monoclinic gold tin phosphide (Au3SnP7) (#11), conduction electrons by r²SCAN with spin–orbit coupling (remark: The undoped crystal's own electrons and holes change the coefficient by 10 μV/K or more up to 10¹⁸ per cm³ at 300 K, up to 10¹⁹ at 600 K and up to 10²⁰ at 900 K, and the second set's often at heavier doping and lower temperature too. Those values hang on the gap, and on giving electrons and holes the same relaxation time. r2SCAN usually makes a gap too narrow. HSE06 gives these bands a gap of 0.47 eV) -> peak thermoelectric power factor per relaxation time at 300 K 5.5 ×10¹⁰ W/(m K² s), peak thermoelectric power factor per relaxation time at 600 K 16 ×10¹⁰ W/(m K² s), peak thermoelectric power factor per relaxation time at 900 K 28 ×10¹⁰ W/(m K² s)
LaZrCu2 (P4/mmm) by r2SCAN -> local magnetic moment on La 0.19 μ_B, local magnetic moment on Zr 0.21 μ_B, local magnetic moment on Cu 0.05 μ_B
orthorhombic TiCu4Te2S2 (#42) by HSE06 -> total magnetic moment per atom 0.00 Bohr magnetons per atom
LuPtAl (Pnma) by r2SCAN -> electronic DOS at the Fermi energy 0.39 per eV per atom
Al7Te10 (R32) by r²SCAN+rVV10 -> mh* (ab plane) 7.5 m₀, hole effective mass along [001] 2.1 m₀
trigonal titanium tantalum indium carbide (TiTaInC) (#164) by r2SCAN -> mean imaginary dielectric constant ε₂ due to interband transitions at wavelengths of 800 to 2500 nm 34
HfTa4Fe5 (P4/mmm) by r2SCAN -> mean imaginary dielectric constant ε₂ due to interband transitions at wavelengths of 800 to 2500 nm 24
trigonal Ca3SeS2 (#164), Cl substituting for S, in the growth that favours it most by r²SCAN with HSE06 band edges -> defect formation energy at mid-gap -1.23 eV
monoclinic lanthanum gallium telluride (LaGaTe2) (#11), missing Ga atom, in the growth that favours it most by r²SCAN+rVV10 with HSE06 band edges -> ΔEf(q = +3) with the Fermi energy at the VBM 1.29 eV, ΔEf(q = 0) with the Fermi energy at the VBM 1.02 eV, ΔEf(q = -1) with the Fermi energy at the VBM 1.03 eV
orthorhombic ordered PbZr0.2Ti0.8O3 (#35), missing Pb atom, site 2a at 0 0 0, in the growth that favours it most by r²SCAN with HSE06 band edges -> ΔEf(q = +4) with the Fermi energy at the VBM 3.71 eV, ΔEf(q = +2) with the Fermi energy at the VBM 3.63 eV, ΔEf(q = +1) with the Fermi energy at the VBM 4.16 eV, ΔEf(q = 0) with the Fermi energy at the VBM 3.31 eV, ΔEf(q = -2) with the Fermi energy at the VBM 3.56 eV
orthorhombic intermetallic Ni3Rh13 (#38) by r2SCAN -> average volume per atom 13.3 Å3/atom
orthorhombic intermetallic La2Y (#63) by r2SCAN -> average volume per atom 36.0 Å3/atom